Task: estimate the r2SCAN shifted to the HSE06 gap result for triclinic Np3PaCs2O12 in P-1, no. 2.
Answer: refractive index at long wavelengths 1.96, electronic permittivity 3.85, refractive index at 589 nm 2.02, birefringence at long wavelengths 0.016, birefringence at 589 nm 0.026 and Abbe number 22

Task: estimate the r2SCAN+rVV10 shifted to the HSE06 gap result for trigonal GaLiCs2Cl6 in P-3m1, no. 164.
Answer: refractive index at long wavelengths 1.74, electronic permittivity 3.01, refractive index at 589 nm 1.76, birefringence at long wavelengths 0.000, birefringence at 589 nm 0.000 and Abbe number 45